First-principles data

Al1 As1 S1 Zn1 [R3m, No. 160], V_Al defect, at the chemical potential limit most favorable to the defect | r²SCAN with HSE06 band edges | midgap formation energy 2.96 eV
In2 Pd1 Sr1 [Cmcm, No. 63], (110) surface | PET-MAD, on structures that it relaxed and DFT didn't (remark: on (110), next to Pd) | H₂ dissociation barrier starting from the gas-phase molecule, with energies and relaxed structures from a machine-learned interatomic potential 0.25 eV | activation energy for H₂* dissociation (ML potential energies and geometries) 0.40 eV | energy of the H₂ dissociation transition state, optimised and evaluated with a machine-learned interatomic potential 0.25 eV
Ge1 Ir1 Ti1 [Pnma, No. 62], (001) surface, film 7.3 angstroms in thickness | PBEsol | γ_surf 2.32 J/m2
Ga1 Sn1 V6 [Amm2, No. 38] | r2SCAN | product of resistivity and electron mean free path along the least favourable axis 33.3 ×10⁻¹⁶ Ω m²